{"formula": "AlCO4", "sg": "P-1", "xc": "r²SCAN+rVV10", "magnetic moment per formula unit [μB]": 0.17}
{"formula": "Co2Mg3NiPt6", "sg": "C2/m", "xc": "DFT-PBEsol", "remark": "another spin order may be lower", "magnetic moment per formula unit [μB]": 4.96}
{"formula": "marcasite-type FeP2", "sg": "Pnnm", "xc": "DFT-r2SCAN", "magnetic moment per formula unit [μB]": 0.00}
{"formula": "MgFe2", "sg": "P63/mmc", "xc": "WC", "magnetic moment per formula unit [μB]": 4.37}
{"formula": "CuGdSe2SrTe", "sg": "Cmcm", "xc": "r²SCAN+rVV10", "magnetic moment per formula unit [μB]": 0.00}
{"formula": "NaBiO3", "sg": "Pnna", "xc": "DFT-r2SCAN", "magnetic moment per formula unit [μB]": 0.00}
{"formula": "SSeV", "sg": "P-6m2", "xc": "DFT-r2SCAN", "remark": "another spin order may be lower", "magnetic moment per formula unit [μB]": 0.92}
{"formula": "MnPd6Rh", "sg": "P4/mmm", "xc": "PBEsol+SOC", "remark": "doubtful", "magnetic moment per formula unit [μB]": 0.00}
{"formula": "CuIn2O4", "sg": "P4/ncc", "xc": "HISS", "remark": "not the ground state", "magnetic moment per formula unit [μB]": 1.00}
{"formula": "BiNdNi", "sg": "F-43m", "xc": "DFT-r2SCAN", "remark": "other calculations of this phase find no net moment", "magnetic moment per formula unit [μB]": 3.13}
{"formula": "OsGaAs", "sg": "C2/m", "xc": "r²SCAN+rVV10", "magnetic moment per formula unit [μB]": 0.00}
{"formula": "Bi2F8Hg", "sg": "R-3m", "xc": "DFT-r2SCAN", "magnetic moment per formula unit [μB]": 0.00}
{"formula": "CaO6Ti2Y", "sg": "Pc", "xc": "r²SCAN+U", "magnetic moment per formula unit [μB]": 1.0}
{"formula": "Gd2O5PdRa", "sg": "P4/mbm", "xc": "DFT-r2SCAN", "magnetic moment per formula unit [μB]": 0.00}
{"formula": "Ca5P8", "sg": "C2/m", "xc": "DFT-r2SCAN", "magnetic moment per formula unit [μB]": 0.00}
{"formula": "Cs2KO8Rb3Ta2", "sg": "R3", "xc": "PBE0", "magnetic moment per formula unit [μB]": 0.00}
{"formula": "cubic Co3O4", "xc": "SCAN", "remark": "other calculations of this phase find no net moment", "magnetic moment per formula unit [μB]": 5.28}
{"formula": "Rb4CrO(CO3)2(HCO3)", "sg": "Pm", "xc": "r²SCAN+U", "magnetic moment per formula unit [μB]": 0.00}
{"formula": "HfTi2TaNbC5", "sg": "Imm2", "xc": "DFT-r2SCAN", "magnetic moment per formula unit [μB]": 0.00}
{"formula": "hematophanite (ClFe3O8Pb4)", "xc": "mBEEF", "remark": "other calculations of this phase find no net moment", "magnetic moment per formula unit [μB]": 14.72}
{"formula": "CrFe6Mo2Si3", "sg": "Immm", "xc": "DFT-PBEsol", "remark": "another spin order may be lower", "magnetic moment per formula unit [μB]": 5.45}
{"formula": "Cu4O3", "sg": "I41/amd", "xc": "r²SCAN+D3", "remark": "in its own antiferromagnetic order", "magnetic moment per formula unit [μB]": 0.00}
{"formula": "LiMg2P2Pt2", "sg": "P-4m2", "xc": "DFT-r2SCAN", "magnetic moment per formula unit [μB]": 0.00}
{"formula": "spinel Al2CdS4", "sg": "Fd-3m", "xc": "DFT-r2SCAN", "magnetic moment per formula unit [μB]": 0.00}
{"formula": "L12 CrPt3", "xc": "MS2", "magnetic moment per formula unit [μB]": 2.75}
{"formula": "GaPtZr", "sg": "Pnma", "xc": "DFT-PBE", "magnetic moment per formula unit [μB]": 0.00}
{"formula": "Na4GaAl2Si3O12I", "sg": "Cc", "xc": "DFT-r2SCAN", "magnetic moment per formula unit [μB]": 0.00}
{"formula": "CrF5Fr", "sg": "Pnma", "xc": "r²SCAN+U", "magnetic moment per formula unit [μB]": 0.00}
{"formula": "RuNi", "sg": "P3m1", "xc": "DFT (LDA)", "magnetic moment per formula unit [μB]": 0.00}
{"formula": "Ba2SnS4", "sg": "P21/c", "xc": "r²SCAN+rVV10", "magnetic moment per formula unit [μB]": 0.00}
{"formula": "IKO6Ti", "sg": "P312", "xc": "DFT-PBE", "magnetic moment per formula unit [μB]": 0.00}
{"formula": "Al2Co", "sg": "P-3m1", "xc": "DFT-r2SCAN", "remark": "other calculations of this phase find no net moment", "magnetic moment per formula unit [μB]": 0.81}